First-principles data

intermetallic WFe3 (space group Pm-3m, #221); MACE-MPA-0 (machine-learned potential); frequency of the lowest Γ-point optical mode (negative values denote imaginary frequencies): 124.2 cm^-1